Calculated properties

formula & symmetry & system & method & result \\
\hline
rhombohedral NaFe$_2$BiO$_6$ & R3 & - & PBEsol+DMFT & largest lasting moment of a d shell in the paramagnet 4.361 μB; largest instantaneous moment of a d shell 4.433 μB \\
KLaTi2O6 & C2/m & -1% uniaxial strain along [010] & PBEsol+DMFT & largest lasting moment of a d shell in the paramagnet 0.042 μB; largest instantaneous moment of a d shell 1.203 μB \\
tetragonal FeIr$_2$Rh & I$\bar{4}$m2 & at 2 gigapascals & PBEsol+DMFT & largest lasting moment of a d shell in the paramagnet 1.856 μB; largest instantaneous moment of a d shell 2.441 μB; mass enhancement of the quasiparticles 2.618 \\
tetragonal MnCu$_2$Zn & P4/mmm & (001) biaxial strain, ε$_∥$ = -1.5%, ε$_⊥$ = 0 & PBEsol+DMFT & largest lasting moment of a d shell in the paramagnet 3.127 μB; largest instantaneous moment of a d shell 3.362 μB \\
tetragonal BaMn$_2$Ge$_2$ & I4/mmm & (001)-plane biaxial strain: -2% & PBEsol+DMFT & largest lasting moment of a d shell in the paramagnet 2.411 μB; largest instantaneous moment of a d shell 2.920 μB \\
cubic cobalt & Fm$\bar{3}$m & - & PBEsol+DMFT & largest lasting moment of a d shell in the paramagnet 0.734 μB; largest instantaneous moment of a d shell 1.613 μB \\
monoclinic Zr$_2$CrMn$_2$Fe & C2/m & - & PBEsol+DMFT & largest lasting moment of a d shell in the paramagnet 1.671 μB; largest instantaneous moment of a d shell 2.625 μB; mass enhancement of the quasiparticles 2.642 \\
tetragonal W$_2$FePt$_9$ & P4/mmm & - & PBEsol+DMFT & largest lasting moment of a d shell in the paramagnet 2.792 μB; largest instantaneous moment of a d shell 2.898 μB \\
monoclinic Mg$_2$VO$_3$ & C2/m & - & PBEsol+DMFT & largest lasting moment of a d shell in the paramagnet 2.871 μB; largest instantaneous moment of a d shell 2.955 μB \\
TiNbNi2Si4 & P4mm & - & PBEsol+DMFT & largest lasting moment of a d shell in the paramagnet 0.149 μB; largest instantaneous moment of a d shell 1.720 μB; mass enhancement of the quasiparticles 1.254 \\
tetragonal Pd$_3$MnS$_4$ & P4$_2$/m & - & PBEsol+DMFT & largest lasting moment of a d shell in the paramagnet 4.336 μB; largest instantaneous moment of a d shell 4.404 μB \\
triclinic Ba$_2$Ni$_2$As$_2$N & P$\bar{1}$ & - & PBEsol+DMFT & largest lasting moment of a d shell in the paramagnet 0.109 μB; largest instantaneous moment of a d shell 1.084 μB; mass enhancement of the quasiparticles 1.241 \\
ZrTiW & Imma & - & PBEsol+DMFT & largest lasting moment of a d shell in the paramagnet 0.147 μB; largest instantaneous moment of a d shell 1.609 μB; mass enhancement of the quasiparticles 1.068 \\
V2O5 & Cc & neutral O vacancy (site 3 of 5), 28-atom cell & PBEsol+DMFT & largest lasting moment of a d shell in the paramagnet 0.898 μB; largest instantaneous moment of a d shell 1.645 μB \\
hexagonal iron diboride & P6/mmm & - & PBEsol+DMFT & largest lasting moment of a d shell in the paramagnet 0.411 μB; largest instantaneous moment of a d shell 1.696 μB; mass enhancement of the quasiparticles 1.493 \\
tetragonal MgNiP & P4/nmm & - & PBEsol+DMFT & largest lasting moment of a d shell in the paramagnet 0.087 μB; largest instantaneous moment of a d shell 0.949 μB; mass enhancement of the quasiparticles 1.253 \\
OsAg2CuO4 & P2/m & - & PBEsol+DMFT & largest lasting moment of a d shell in the paramagnet 0.484 μB; largest instantaneous moment of a d shell 0.909 μB; mass enhancement of the quasiparticles 1.812 \\
orthorhombic Ti$_3$CN$_2$ & Immm & - & PBEsol+DMFT & largest lasting moment of a d shell in the paramagnet 0.087 μB; largest instantaneous moment of a d shell 1.449 μB; mass enhancement of the quasiparticles 1.136 \\
double perovskite Ba$_2$FeWO$_6$ & Fm$\bar{3}$m & - & PBEsol+DMFT & largest lasting moment of a d shell in the paramagnet 3.828 μB; largest instantaneous moment of a d shell 3.859 μB \\
VRu4Ge3 & I4/mmm & - & PBEsol+DMFT & largest lasting moment of a d shell in the paramagnet 0.838 μB; largest instantaneous moment of a d shell 1.895 μB; mass enhancement of the quasiparticles 1.649 \\
tetragonal SrMnSb$_2$ & P4/nmm & (001) biaxial strain, ε$_∥$ = +1.5%, ε$_⊥$ = 0 & PBEsol+DMFT & largest lasting moment of a d shell in the paramagnet 4.701 μB; largest instantaneous moment of a d shell 4.735 μB \\
tetragonal Zr$_2$TiNbN$_4$ & P4mm & - & PBEsol+DMFT & largest lasting moment of a d shell in the paramagnet 0.104 μB; largest instantaneous moment of a d shell 1.606 μB \\
cubic MnRuRhGe & F$\bar{4}$3m & (001)-plane biaxial strain: -2% & PBEsol+DMFT & largest lasting moment of a d shell in the paramagnet 3.607 μB; largest instantaneous moment of a d shell 3.763 μB \\
Mg3NbCo8 & P3m1 & - & PBEsol+DMFT & largest lasting moment of a d shell in the paramagnet 0.542 μB; largest instantaneous moment of a d shell 1.794 μB \\
Zr3NbCN3 & P4/mmm & - & PBEsol+DMFT & largest lasting moment of a d shell in the paramagnet 0.122 μB; largest instantaneous moment of a d shell 1.631 μB; mass enhancement of the quasiparticles 1.053 \\
monoclinic LaScNiS$_3$ & P2$_1$/m & P-on-S substitution (4-fold site), site fraction 1/12 & PBEsol+DMFT & largest lasting moment of a d shell in the paramagnet 0.149 μB; largest instantaneous moment of a d shell 0.996 μB \\
spinel ZnGa2O4 & Fd-3m & V substituting for Zn, 1 in 4 & PBEsol+DMFT & largest lasting moment of a d shell in the paramagnet 2.883 μB; largest instantaneous moment of a d shell 2.956 μB \\
triclinic PdAu$_4$In & P$\bar{1}$ & - & PBEsol+DMFT & largest lasting moment of a d shell in the paramagnet 0.015 μB; largest instantaneous moment of a d shell 0.631 μB; mass enhancement of the quasiparticles 1.008 \\
Mo2V2STe7 & P3m1 & - & PBEsol+DMFT & largest lasting moment of a d shell in the paramagnet 0.752 μB; largest instantaneous moment of a d shell 1.994 μB; mass enhancement of the quasiparticles 1.641 \\
MoVPtWSe8 & P2 & - & PBEsol+DMFT & largest lasting moment of a d shell in the paramagnet 0.435 μB; largest instantaneous moment of a d shell 1.915 μB; mass enhancement of the quasiparticles 1.271 \\
monoclinic Cd$_4$Mn$_6$TeS$_3$Se$_6$ & Pm & in the Cd$_4$Zn$_6$TeS$_3$Se$_6$ lattice & PBEsol+DMFT & largest lasting moment of a d shell in the paramagnet 4.768 μB; largest instantaneous moment of a d shell 4.792 μB \\
tetragonal CrPt$_2$Cd & P4/mmm & in the CrPt$_2$Ag lattice & PBEsol+DMFT & largest lasting moment of a d shell in the paramagnet 3.167 μB; largest instantaneous moment of a d shell 3.490 μB \\